DFT results

* LiCu2BiS4 (I-42m, #121), -1.5% biaxial strain parallel to (001): DFT-HSE06 lowest Γ-point phonon frequency excluding acoustic modes (imaginary reported as negative) 68.48 cm-1
* Rb4HCl3 (Cmmm), at 8 GPa: DFT-r2SCAN lowest Γ-point phonon frequency excluding acoustic modes (imaginary reported as negative) -28.58 cm-1, relative permittivity ε_r (electronic contribution, averaged over directions) 2.624, zero-frequency electronic refractive index (directional average) 1.620